Simulation summary

1. PtNiCu2Al6 (P3m1): MACE-MPA-0 (machine-learned potential) unit-cell volume (Z = 1) 148.6 Å³
2. MoTc2Si2 (I4mm): DFT (PBEsol) unit cell volume 132.7 Å³, number of formula units Z 2, volume per atom 13.27 Å³
3. CdPb3S2Se2 (Pmm2): vdW-DF2 cell volume V (Z = 1) 237.2 Å³, volume per atom 29.65 Å³
4. AuNiO2 (P6_3/mmc): DFT (PBEsol) conventional cell volume 89.20 Å³, number of formula units Z 2